potassium hexafluorohafnate (K2HfF6) (space group C2/c)
functional: r²SCAN0
cell volume: 508.0 Å³
number of formula units Z: 4

Ga5AlN4As2 (space group P3m1)
functional: DFT-PBEsol
volume of the unit cell: 174.7 Å³
number of formula units Z: 1

In2GaAlP4 (space group Cm)
functional: DFT (LDA)
conventional cell volume: 359.2 Å³
number of formula units Z: 2

TaW2O8 (space group Amm2)
functional: PET-OMat-S (machine-learned potential)
volume of the conventional unit cell: 268.5 Å³
number of atoms in the cell: 22
volume per atom: 12.20 Å³

GaAl2Te3 (space group C2/m)
functional: r²SCAN+rVV10
unit-cell volume (Z = 4): 747.4 Å³

YScInN3 (space group P2/m)
functional: DFT-PBEsol
unit cell volume: 152.4 Å³
number of formula units Z: 2

Ca2C (space group Fm-3m)
functional: DFT-r2SCAN
unit cell volume (12 atoms): 245.0 Å³

Hg6S3Se2Te (space group R3m)
functional: MACE-MPA-0 (machine-learned potential)
unit cell volume (hexagonal axes): 1083 Å³
number of formula units Z: 3

W2MoGeSi5 (space group Cm)
functional: DFT-PBEsol
unit cell volume (18 atoms): 244.9 Å³
volume per atom: 13.61 Å³

HfWN2 (space group P-3m1)
functional: rev-vdW-DF2
unit cell volume (4 atoms): 43.18 Å³

Ti2Si (space group P4/nmm)
functional: DFT-r2SCAN
cell volume (Z = 2): 93.98 Å³

Rb8H3O (space group R-3m)
functional: r²SCAN+rVV10
unit cell volume (hexagonal axes, 36 atoms): 1500 Å³

Mg6NPBi2 (space group Fm-3m)
functional: r²SCAN+rVV10
unit-cell volume: 790.9 Å³
number of formula units Z: 4

Hf15N16 (space group R-3m)
functional: r²SCAN+rVV10
unit cell volume (hexagonal axes, Z = 3): 1085 Å³
volume per atom: 11.67 Å³

Mn2VS4 (space group C2/m)
functional: DFT-r2SCAN
remark: doubtful
cell volume: 248.4 Å³
number of atoms in the cell: 14
volume per atom: 17.75 Å³

ErNb (space group P-6m2)
functional: PET-OMat-S (machine-learned potential)
cell volume V: 45.97 Å³
number of formula units Z: 1

RuAgZn2 (space group Fm-3m)
functional: DFT (LDA)
unit cell volume (Z = 4): 213.9 Å³

Cu3NiTe4 (space group P-43m)
functional: AM05
unit cell volume: 182.2 Å³
number of atoms in the cell: 8

V5C4N (space group R-3m)
functional: DFT-PBEsol
volume of the conventional unit cell (hexagonal axes): 260.2 Å³
number of formula units Z: 3
volume per atom: 8.674 Å³

fcc lithium metal
functional: PET-OMAD-S (machine-learned potential)
volume of the conventional unit cell: 80.89 Å³
number of atoms in the cell: 4

K2MgCl4 (space group I4/mmm)
functional: DFT-r2SCAN
volume of the unit cell (14 atoms): 380.2 Å³

In2STe2 (space group Imm2)
functional: WC
unit-cell volume: 323.5 Å³
number of atoms in the cell: 10

SrCa4Bi2O2 (space group Pmm2)
functional: MACE-MPA-0 (machine-learned potential)
cell volume V (9 atoms): 234.5 Å³

In2CrWO6 (space group R-3)
functional: DFT-r2SCAN
unit cell volume (hexagonal axes, 30 atoms): 358.2 Å³